{"formula": "AsSeCl", "sg": "P3m1", "xc": "r²SCAN+D3(BJ)", "unit-cell volume [Å³]": 71.83, "number of atoms in the cell": 3, "volume per atom [Å³]": 23.94}
{"formula": "C15 LaAl2", "xc": "DFT-r2SCAN", "unit cell volume [Å³]": 538.1, "number of atoms in the cell": 24}